| Crystal | Symmetry | Theory | Result |
|---|---|---|---|
| tetragonal SrC₂ | - | rVV10 | cell volume (Z = 2) 114.7 Å³ |
| Hg₂Na₂TeSe | C2/m | DFT-PBEsol | conventional cell volume 704.6 Å³; number of atoms in the cell 24 |
| Hg₂NaRbBr₆ | R3̄ | DFT (r2SCAN) | cell volume V (hexagonal axes) 1118 Å³; number of formula units Z 3 |
| Sn₃AgK | I4mm | DFT (r2SCAN) | unit-cell volume 287.5 Å³; number of formula units Z 2 |
| MgHf₂C | Cmcm | PET-OMAD-S (machine-learned potential) | cell volume (Z = 4) 275.8 Å³ |
| Zn₂Cu₂Ca₃P₄ | P3̄m1 | DFT-PBEsol | volume of the conventional unit cell 199.2 Å³; number of formula units Z 1 |
| Sc2PTe2 | R-3m | r2SCAN+D3(BJ) | volume of the conventional unit cell (hexagonal axes) 376.9 Å³; number of formula units Z 3 |
| GaPtU | P6̄2m | DFT-PBEsol | volume of the conventional unit cell 168.6 Å³; number of atoms in the cell 9 |
| SrAg2BSe4 | I222 | DFT (r2SCAN) | unit cell volume (16 atoms) 358.7 Å³ |
| V₂TiSe₄ | Fdd2 | DFT (r2SCAN) | volume of the unit cell (56 atoms) 1127 Å³; volume per atom 20.12 Å³ |
| Ga₅P₄As | I4̄m2 | r2SCAN+SOC | unit cell volume 414.4 Å³; number of formula units Z 2; volume per atom 20.72 Å³ |
| NaSb₂NbO₆ | P4mm | DFT-PBE | cell volume V 149.7 Å³; number of formula units Z 1; volume per atom 14.97 Å³ |